Calculated properties

Rb2Zn(CO3)2 (R-3m) by DFT (r2SCAN) -> enthalpy of formation -1.71 eV per atom
Na2AgI4 (C2/m) by DFT (r2SCAN) -> enthalpy of formation -0.91 eV per atom
MgBeH4 (I41/amd) by DFT (r2SCAN) -> enthalpy of formation -0.17 eV per atom
LaTc3B2 (P6/mmm) by DFT (PBE) -> enthalpy of formation -0.16 eV per atom
Bi2Th3Te5 (I-43m) by r²SCAN+rVV10 -> enthalpy of formation -0.87 eV per atom
Ni4Ge3P9 (P1), NSP calculation by DFT (r2SCAN) -> enthalpy of formation -0.27 eV per atom
CdTaAsO6 (P312) by r²SCAN+rVV10 -> enthalpy of formation -2.05 eV per atom
La2RhPtP2 (P-6m2) by DFT (r2SCAN) -> enthalpy of formation -1.45 eV per atom
K2Tl4Cu3Cl10 (Pmm2) by DFT (r2SCAN) -> enthalpy of formation -1.20 eV per atom
KCuSc2S4 (Cmcm) by HSEsol -> enthalpy of formation -1.75 eV per atom
BaSrNH (R3m) by r²SCANh -> enthalpy of formation -0.70 eV per atom
ZnFeO2 (Fdd2) by r²SCAN+U -> enthalpy of formation -1.52 eV per atom
BaBe2N2 (I4/mcm) by DFT (r2SCAN) -> enthalpy of formation -1.15 eV per atom
Co2Pt (Cmcm) by DFT (r2SCAN) -> enthalpy of formation -0.08 eV per atom
HfNi2CdSb2 (R3m) by DFT (PBEsol) -> enthalpy of formation -0.42 eV per atom
YPaPt2 (Fm-3m) by DFT (r2SCAN) -> enthalpy of formation -0.96 eV per atom